{"compound": "V4O5F7", "space_group": "P21", "method": "r²SCAN+U", "V 3d electron count per atom (filled states)": 2.8, "normalized first moment of the occupied V 3d projected density of states about the VBM [eV]": -3.89, "O 2p electron count per atom (filled states)": 4.6, "normalized first moment of the occupied O 2p projected density of states about the VBM [eV]": -3.64, "F 2p electron count per atom (filled states)": 5.6, "normalized first moment of the occupied F 2p projected density of states about the VBM [eV]": -4.67}
{"compound": "MoFe2Pt5", "space_group": "Pbam", "method": "r²SCAN", "net magnetization [Bohr magnetons per atom]": 0.00}